Computed values

cubic Sc$_4$GeAs$_3$ (Pm$\bar{3}$m, no. 221) by r2SCAN meta-GGA => real part of the dielectric constant at a wavelength of 633 nm 5.3, imaginary dielectric function ε$_2$(633 nm) 10
tetragonal Sn$_4$Pd$_3$MgLa$_2$ (P$\bar{4}$m2, no. 115) by r2SCAN meta-GGA => DOS at E$_F$ 0.39 per eV per atom
monoclinic TaNdSr$_2$O$_6$ (P2$_1$/c, no. 14), Ta-on-Nd antisite defect by r²SCAN with HSE06 band edges => no-phonon line energy for hole trapping by the defect in charge state +1 4.46 eV, Franck-Condon shift d$_{FC}$ for capture of a hole by a center of charge +1 1.13 eV, mean phonon energy ħω for hole capture at q = +1 73 meV, lower-bound Huang-Rhys factor for capture of a hole by the defect with charge +1 15.5, classical barrier for nonradiative hole capture in charge state +1 2.46 eV, E$_{em}$ (radiative h⁺ capture, initial charge +1) 3.33 eV
P63/mmc TiSe(10-10) on I4/mcm Hf2Si(001) by r²SCAN+rVV10 => W$_{sep}$ 2.86 J m⁻², shortest film–substrate distance 2.57 Å, interfacial contact potential -0.325 eV